formula  symmetry  method  result
GePt2Sn  Fdd2, orthorhombic  PET-OMat-S (machine-learned potential)  arithmetic mean of the Voigt and Reuss shear moduli 39.10 GPa; Young's modulus E in the Hill approximation 106.0 GPa; highest Γ-point phonon frequency of the simulation cell 208.0 cm-1; configurational energy (Pmmn ordering taken as zero) 5.613 meV atom⁻¹; Poisson's ratio from the Hill-averaged bulk and shear moduli 0.355; aggregate compressional wave velocity VP 3.712 km/s
AsF5ORb2  I4mm, tetragonal  vdW-DF2  arithmetic mean of the Voigt and Reuss shear moduli 7.66 GPa; Young's modulus E in the Hill approximation 20.50 GPa; C11 32.60 GPa; C12 15.07 GPa; C13 16.67 GPa